{"compound": "W2BaTeO9", "space_group": "P21", "system": "Te antisite on the W site (Te(W)), Wyck. 2a, frac. coords. 0.28 0.52 0.26", "method": "r2SCAN with HSE06 band edges", "lattice reorganization energy λ (h⁺ capture, initial q = -2) [eV]": 1.37, "average phonon energy ⟨ħω⟩ for hole trapping at a defect of charge -2 [meV]": 41, "lower bound on the Huang–Rhys factor S for hole capture in charge state -2": 33.3, "FWHM at 300 K of the luminescence from hole capture by a centre of charge -2 [eV]": 0.69}
{"compound": "CsRb2Ag3P2", "space_group": "R-3m", "method": "HSE06", "arithmetic mean of the Voigt and Reuss shear moduli [GPa]": 10.15, "VRH Young's modulus [GPa]": 26.48, "stiffness matrix element C11 [GPa]": 35.04, "stiffness matrix element C12 [GPa]": 11.55, "stiffness matrix element C13 [GPa]": 17.48, "stiffness matrix element C33 [GPa]": 43.32}
{"compound": "Sn7GeAs8Se8", "space_group": "P2", "method": "DD-r2SCANH", "calculated band gap [eV]": 2.03}
{"compound": "Hg4BeSe3TeS", "space_group": "C2", "method": "PET-OMAD-S (machine-learned potential)", "highest Γ-point phonon frequency of the simulation cell [cm-1]": 475.9, "energy relative to the composition-weighted average of BeHg4Se3Te2 and BeHg4Se3S2 in their Imm2 forms [meV per atom]": -0.257}
{"compound": "CaSeO3·6H2O", "space_group": "R3", "method": "r2SCAN+rVV10 shifted to the HSE06 gap", "refractive index at 589 nm (E ⊥ c)": 1.59, "real part of the refractive index for E ∥ c at 589 nm": 1.52}
{"compound": "MoZrSi(001) slab", "space_group": "Pnma", "system": "4.1-Å-thick slab", "method": "MS-B86bl", "remark": "doubtful: it includes the strain energy of another functional's geometry", "surface energy [J m⁻²]": 2.50}
{"compound": "In4GeS4", "space_group": "Pa-3", "system": "holes", "method": "HSE06", "thermopower S with 1e+18 carriers/cm³ at 600 K [μV K⁻¹]": 680, "thermopower S with 1e+19 carriers/cm³ at 600 K [μV K⁻¹]": 482, "thermopower S with 1e+20 carriers/cm³ at 600 K [μV K⁻¹]": 284, "thermopower S with 1e+21 carriers/cm³ at 600 K [μV K⁻¹]": 90}
{"compound": "HfNbSi2P2", "space_group": "P4mm", "method": "r2SCAN", "barycentre of the filled part of the P 3p band referenced to the Fermi energy [eV]": -3.29}
{"compound": "V3Mn2O8", "space_group": "C2/m", "method": "r2SCAN+U and HSE06", "ion-clamped dielectric constant": 5.22, "ε_ion": 21.4, "refractive index": 2.28, "double refraction": 0.415, "normal-incidence reflectance below the band gap": 0.153, "high-frequency polarizability α∞ [Å³ per formula unit]": 19.9}
{"compound": "BeHI", "space_group": "Cmc21", "method": "r2SCAN+rVV10 shifted to the HSE06 gap", "static index of refraction (electronic only)": 1.99, "ion-clamped dielectric constant": 3.95, "n(589 nm)": 2.04, "Δn (long-wavelength limit)": 0.251, "Δn(589 nm)": 0.278, "Abbe's number": 27}
{"compound": "Nb4NiGe", "space_group": "I422", "method": "r2SCAN", "calculated band gap [eV]": 0.00}
{"compound": "Si4CSn3", "space_group": "R3m", "method": "SevenNet-0 (machine-learned potential)", "cell volume per atom [Å^3/atom]": 23.0}